Computed values

Compound	Space group	System	Theory	Remark	Result	experimental value
antiperovskite CInTi$_{3}$	Pm-3m, No. 221	-	PBEsol+DMFT	-	electronic heat capacity coefficient 9.945 mJ/(mol K²)	-
Pd$_{4}$W	I4/m, No. 87	-	PBEsol+DMFT	-	electronic heat capacity coefficient 9.745 mJ/(mol K²)	-
Co$_{2}$CuNi$_{3}$	P-3m1, No. 164	-	PBEsol+DMFT	-	electronic heat capacity coefficient 113.70 mJ/(mol K²)	-
Co$_{3}$V$_{2}$Zn$_{2}$	R-3m, No. 166	-	r2SCAN	-	formation energy relative to the convex hull 106 meV atom⁻¹; energy of cohesion 3.83 eV atom⁻¹; total DOS at the Fermi energy 0.49 per eV per atom; band-structure Sommerfeld coefficient γ$_{band}$ 7.98 mJ/(mol K²); crystal density 7.76 g/cm³	-
CrGeO4	I41md	-	r²SCAN, quasi-harmonic to first order, at constant pressure, with the electrons' part, if any	-	constant-pressure heat capacity C$_{p}$ at 300 K computed with the r2SCAN functional 106.2 J/(mol K)	-
kalicinite (KHCO$_{3}$)	-	-	r²SCAN+rVV10	-	phonon entropy S$_{ph}$(50 K) 11.4 J/(mol K); phonon entropy S$_{ph}$(100 K) 37.2 J/(mol K); phonon entropy S$_{ph}$(200 K) 79.8 J/(mol K); phonon entropy S$_{ph}$(298 K) 111.0 J/(mol K); phonon entropy S$_{ph}$(600 K) 180.6 J/(mol K); phonon entropy S$_{ph}$(1000 K) 243.0 J/(mol K)	standard entropy = 27.6 cal/(mol K) (298 K)
Ra3Pa2O7	I4/mmm	-	r2SCAN	-	formation energy relative to the convex hull 41 meV atom⁻¹; energy of cohesion 6.37 eV atom⁻¹; total DOS at the Fermi energy 0.26 per eV per atom; band-structure Sommerfeld coefficient γ$_{band}$ 7.4 mJ/(mol K²); crystal density 8.86 g/cm³; ΔH$_{f}$ (incl. SOC) -3.286 eV atom⁻¹	-
In$_{3}$RuSc$_{4}$	P4/mmm, No. 123	-	r2SCAN	-	formation energy relative to the convex hull 6 meV atom⁻¹; energy of cohesion 4.30 eV atom⁻¹; total DOS at the Fermi energy 0.40 per eV per atom; band-structure Sommerfeld coefficient γ$_{band}$ 7.60 mJ/(mol K²); crystal density 6.23 g/cm³	-
BBa$_{4}$Mn$_{3}$O$_{10}$	Amm2, No. 38	-	r²SCAN+U	-	phonon entropy S$_{ph}$(50 K) 32 J/(mol K); phonon entropy S$_{ph}$(100 K) 117 J/(mol K); phonon entropy S$_{ph}$(200 K) 281 J/(mol K); phonon entropy S$_{ph}$(298 K) 412 J/(mol K); phonon entropy S$_{ph}$(600 K) 686 J/(mol K); phonon entropy S$_{ph}$(1000 K) 905 J/(mol K)	-
CaRuAl4	Pmma	-	r2SCAN	-	formation energy relative to the convex hull 88 meV atom⁻¹; energy of cohesion 4.27 eV atom⁻¹; total DOS at the Fermi energy 0.47 per eV per atom; band-structure Sommerfeld coefficient γ$_{band}$ 6.60 mJ/(mol K²); crystal density 3.70 g/cm³	-
Mg$_{3}$Pt$_{2}$	Immm, No. 71	-	r2SCAN	-	formation energy relative to the convex hull 24 meV atom⁻¹; energy of cohesion 4.09 eV atom⁻¹; total DOS at the Fermi energy 0.31 per eV per atom; band-structure Sommerfeld coefficient γ$_{band}$ 3.60 mJ/(mol K²); crystal density 8.69 g/cm³; ΔH$_{f}$ (incl. SOC) -0.770 eV atom⁻¹	-
SrY2O4	Pnma	-	r2SCAN	-	C$_{V}$ at 50 K 23.1 J/(mol K); C$_{V}$ at 100 K 66.5 J/(mol K); C$_{V}$ at 200 K 121.8 J/(mol K); C$_{V}$ at 298 K 145.6 J/(mol K); C$_{V}$ at 600 K 166.6 J/(mol K); C$_{V}$ at 1000 K 171.5 J/(mol K)	-
CrNi3	Pmmm	-	PBEsol+DMFT	-	electronic heat capacity coefficient 25.336 mJ/(mol K²)	-
AsHfNb	Pnma, No. 62	-	r2SCAN	-	formation energy relative to the convex hull 0.0 meV atom⁻¹; energy of cohesion 6.11 eV atom⁻¹; total DOS at the Fermi energy 0.47 per eV per atom; band-structure Sommerfeld coefficient γ$_{band}$ 3.36 mJ/(mol K²); crystal density 10.7 g/cm³; ΔH$_{f}$ (incl. SOC) -0.892 eV atom⁻¹	-
IrZn$_{4}$	Im-3m, No. 229	-	r2SCAN	-	formation energy relative to the convex hull 102 meV atom⁻¹; energy of cohesion 2.75 eV atom⁻¹; total DOS at the Fermi energy 0.48 per eV per atom; band-structure Sommerfeld coefficient γ$_{band}$ 5.70 mJ/(mol K²); crystal density 8.10 g/cm³; ΔH$_{f}$ (incl. SOC) -0.143 eV atom⁻¹	-
amorphous Si70Ca24Ba6 oxynitride with 68% N	-	-	r²SCAN+rVV10	a learned potential made the glass	vibrational contribution to the entropy at 300 K 1.74 k_B per atom; zero point energy E$_{ZP}$ 95.7 meV atom⁻¹	-
Ni2AuSn4	R-3m	+1.2% biaxial strain in the (11-20) plane	PBEsol+DMFT	-	electronic heat capacity coefficient 7.238 mJ/(mol K²)	-
AlBa$_{2}$Cu$_{2}$F$_{12}$	P-1, No. 2	-	r2SCAN	-	phonon entropy S$_{ph}$(50 K) 36 J/(mol K); phonon entropy S$_{ph}$(100 K) 121 J/(mol K); phonon entropy S$_{ph}$(200 K) 289 J/(mol K); phonon entropy S$_{ph}$(298 K) 422 J/(mol K); phonon entropy S$_{ph}$(600 K) 692 J/(mol K); phonon entropy S$_{ph}$(1000 K) 903 J/(mol K)	-
SeTeTi	P-3m1, No. 164	-	PBEsol+DMFT	-	electronic heat capacity coefficient 3.708 mJ/(mol K²)	-
Ta$_{2}$VW	P4/mmm, No. 123	-	PBEsol+DMFT	-	electronic heat capacity coefficient 13.968 mJ/(mol K²)	-
AuNi$_{4}$	R-3m, No. 166	external pressure of 6 GPa	PBEsol+DMFT	-	electronic heat capacity coefficient 115.00 mJ/(mol K²)	-
AlNi$_{7}$P$_{2}$	I4/mmm, No. 139	-	r2SCAN	-	formation energy relative to the convex hull 9 meV atom⁻¹; energy of cohesion 4.82 eV atom⁻¹; total DOS at the Fermi energy 0.47 per eV per atom; band-structure Sommerfeld coefficient γ$_{band}$ 11.1 mJ/(mol K²); crystal density 7.30 g/cm³	-
La2C	Cmce	-	r²SCAN+rVV10	-	formation energy relative to the convex hull 0.0 meV atom⁻¹; energy of cohesion 5.61 eV atom⁻¹; total DOS at the Fermi energy 0.60 per eV per atom; band-structure Sommerfeld coefficient γ$_{band}$ 4.20 mJ/(mol K²); crystal density 5.83 g/cm³	-
BaGaNdO$_{4}$	P2$_{1}$2$_{1}$2$_{1}$, No. 19	-	r2SCAN	-	phonon entropy S$_{ph}$(50 K) 14.7 J/(mol K); phonon entropy S$_{ph}$(100 K) 51.8 J/(mol K); phonon entropy S$_{ph}$(200 K) 120.4 J/(mol K); phonon entropy S$_{ph}$(298 K) 174.3 J/(mol K); phonon entropy S$_{ph}$(600 K) 283.5 J/(mol K); phonon entropy S$_{ph}$(1000 K) 369.6 J/(mol K)	-
Sb$_{2}$SeY$_{3}$	P-3m1, No. 164	-	r²SCAN+rVV10	-	formation energy relative to the convex hull 10 meV atom⁻¹; energy of cohesion 5.18 eV atom⁻¹; total DOS at the Fermi energy 0.28 per eV per atom; band-structure Sommerfeld coefficient γ$_{band}$ 3.90 mJ/(mol K²); crystal density 5.92 g/cm³; ΔH$_{f}$ (incl. SOC) -1.625 eV atom⁻¹	-
HfO$_{3}$Sn	R3m, No. 160	-	PBEsol	-	lowest q = 0 optical phonon frequency ν$_{opt}$ (minus sign if imaginary) 120.3 cm-1; average high-frequency dielectric constant 5.843; mode-averaged Grüneisen parameter at T = 300 K 0.258; C$_{p}$ at 300 K 103.20 J/(mol K); entropy at 298.15 K 128.95 J/(mol K); direction-averaged n(0) 2.417	-
Mo2Al3	I4/mmm	+1.2% biaxial strain in the (001) plane	PBEsol+DMFT	-	electronic heat capacity coefficient 6.405 mJ/(mol K²)	-
AlFeGe	P4/nmm, No. 129	-	PBEsol+DMFT	-	electronic heat capacity coefficient 5.190 mJ/(mol K²)	-
K$_{2}$O$_{6}$TeTh	Fm-3m, No. 225	-	r2SCAN	-	phonon entropy S$_{ph}$(50 K) 17 J/(mol K); phonon entropy S$_{ph}$(100 K) 67 J/(mol K); phonon entropy S$_{ph}$(200 K) 163 J/(mol K); phonon entropy S$_{ph}$(298 K) 238 J/(mol K); phonon entropy S$_{ph}$(600 K) 393 J/(mol K); phonon entropy S$_{ph}$(1000 K) 515 J/(mol K)	-
Gd$_{6}$NiTe$_{2}$	P-62m, No. 189	-	r²SCAN+rVV10	-	formation energy relative to the convex hull 0.0 meV atom⁻¹; energy of cohesion 4.77 eV atom⁻¹; total DOS at the Fermi energy 0.65 per eV per atom; band-structure Sommerfeld coefficient γ$_{band}$ 13.86 mJ/(mol K²); crystal density 8.60 g/cm³; ΔH$_{f}$ (incl. SOC) -0.811 eV atom⁻¹	-
Au$_{5}$Cu$_{4}$Ta	P4/mmm, No. 123	-	r2SCAN	-	formation energy relative to the convex hull 22 meV atom⁻¹; energy of cohesion 4.12 eV atom⁻¹; total DOS at the Fermi energy 0.36 per eV per atom; band-structure Sommerfeld coefficient γ$_{band}$ 8.5 mJ/(mol K²); crystal density 15.63 g/cm³; ΔH$_{f}$ (incl. SOC) -0.068 eV atom⁻¹	-
CuPdPtRu	F-43m, No. 216	at the lattice parameters of FePtPdCu	PBEsol+DMFT	-	electronic heat capacity coefficient 30.832 mJ/(mol K²)	-